Calculated properties

| formula | space group | theory | result |
|---|---|---|---|
| MgCd3SeTe3 | P3m1 | DFT (LDA) | cell volume 255.2 Å³; number of formula units Z 1 |
| Zr-Ti-Ir compound Zr2TiIr3 | Imma, no. 74 | DFT-r2SCAN | volume of the conventional unit cell 399.1 Å³; number of formula units Z 4; volume per atom 16.63 Å³ |
| InGa3Se2S2 | P3m1, no. 156 | PBE+D3(BJ) | unit-cell volume 193.8 Å³; number of atoms in the cell 8 |
| Na2VCl6 (sodium vanadium chloride) | P21/c, no. 14 | r²SCAN+U | volume of the unit cell 421.7 Å³; number of atoms in the cell 18 |
| CaPS3 | R-3, no. 148 | rev-vdW-DF2 | conventional cell volume (hexagonal axes, Z = 6) 706.0 Å³ |
| Fe-Co-Pt-Ni compound FeCoPtNi5 | Pmm2, no. 25 | PET-OMat-S (machine-learned potential) | conventional cell volume 92.61 Å³; number of atoms in the cell 8 |
| InCrF5 (indium chromium fluoride) | Immm, no. 71 | r²SCAN+U | unit cell volume (14 atoms) 212.5 Å³ |
| Mg3Pd6AgAu2 | C2/m | EAM (force field) | unit cell volume (Z = 2) 398.2 Å³ |
| Na-Rh-Hg compound NaRhHg3 | Pm-3m, no. 221 | DFT-r2SCAN | unit-cell volume 140.5 Å³; number of atoms in the cell 5 |
| Mn3FeCr8O16 (manganese iron chromium oxide) | Cm, no. 8 | r²SCAN+U | unit-cell volume (56 atoms) 600.9 Å³ |
| SrFe7Sc15InS32 | R3m | DFT-r2SCAN | volume of the conventional unit cell (hexagonal axes) 3573 Å³; number of atoms in the cell 168 |
| HfZrSn2O6 (hafnium zirconium tin oxide) | Pc, no. 7 | r²SCAN+rVV10 | conventional cell volume (20 atoms) 307.2 Å³ |
| fluorite-type Al2Cu | - | DFT-PBEsol | conventional cell volume 188.1 Å³; number of atoms in the cell 12; volume per atom 15.67 Å³ |
| Pb2Ge3SeTe4 | Imm2, no. 44 | DFT-PBEsol | cell volume V (20 atoms) 565.0 Å³ |
| Sc-Al compound Sc5Al | P-62m, no. 189 | revTPSS | cell volume (6 atoms) 133.7 Å³ |
| Zr5Al13Ge2 (zirconium aluminum germanide) | I-4, no. 82 | DFT-r2SCAN | volume of the conventional unit cell 1378 Å³; number of atoms in the cell 80 |
| RhZn2 | Cmcm | DFT-r2SCAN | volume of the unit cell (Z = 4) 161.3 Å³ |
| ScVGe2 (scandium vanadium germanide) | Pmn21, no. 31 | PET-OMAD-S (machine-learned potential) | cell volume (8 atoms) 128.9 Å³; volume per atom 16.11 Å³ |
| alpha-PbO2 | Pbcn, no. 60 | MACE-MPA-0 (machine-learned potential) | volume of the unit cell 172.8 Å³; number of formula units Z 4 |
| KBr3 | Pnma | DFT-PBE | volume of the conventional unit cell 578.1 Å³; number of atoms in the cell 16 |
| BeSnI4 (beryllium tin iodide) | Cm, no. 8 | HSE06+D3 | conventional cell volume (12 atoms) 433.2 Å³; volume per atom 36.10 Å³ |
| Ba3Zn2O5 | Pbcn | DFT-r2SCAN | unit cell volume 696.4 Å³; number of atoms in the cell 40 |
| In4AsSb3 | P-4m2, no. 115 | DFT-PBE | conventional cell volume 278.2 Å³; number of formula units Z 1; volume per atom 34.78 Å³ |
| Y-Cu-Ag-Zn compound YCu3AgZn2 | Fmm2, no. 42 | r²SCAN+rVV10 | volume of the unit cell 423.8 Å³; number of formula units Z 4 |